First-principles data

r2SCAN and HSE06 predicts that Gd3InO6 (space group Cmc21, #36) (remark: signs depend on the cell's orientation) has a piezoelectric strain coefficient (d15) of 6.7 pC/N, a piezoelectric strain coefficient (d24) of 12.0 pC/N, a piezoelectric strain coefficient (d31) of -1.5 pC/N, a piezoelectric strain coefficient (d32) of 2.4 pC/N and a piezoelectric strain coefficient (d33) of 1.0 pC/N. PBEsol+U predicts that GeTa3(PO4)6 (space group R3, #146) (remark: signs depend on the cell's orientation) has a piezoelectric strain coefficient (d11) of 0.4 pC/N, a piezoelectric strain coefficient (d14) of 0.5 pC/N, a piezoelectric strain coefficient (d15) of -3.5 pC/N, a piezoelectric strain coefficient (d22) of -0.3 pC/N, a piezoelectric strain coefficient (d31) of -0.1 pC/N and a piezoelectric strain coefficient (d33) of -0.2 pC/N. r2SCAN gives Bi14Mo5O36 (space group C2, #5) (remark: signs depend on the cell's orientation) a piezoelectric strain coefficient (d34) of -2.4 pC/N and a piezoelectric strain coefficient (d36) of -0.8 pC/N.